Compound & Symmetry & Method & Result \\
\hline
Ni5 Rh3 & I$\bar{4}$m2, no. 119 & r2SCAN meta-GGA & volume of the unit cell 192.5 Å³; number of atoms in the cell 16; volume per atom 12.03 Å³ \\
Y2 Zn2 Zr3 & R3m, no. 160 & PET-MAD-S 1.6 (machine-learned potential) & volume of the conventional unit cell (hexagonal axes, Z = 3) 480.3 Å³; volume per atom 22.87 Å³ \\
InGa5Al2Se8 & P3m1 & PBE+D3(BJ) & unit cell volume 400.8 Å³; number of formula units Z 1 \\
MgCdS2 & I-42d & DFT (PBEsol) & unit cell volume 377.1 Å³; number of formula units Z 4; volume per atom 23.57 Å³ \\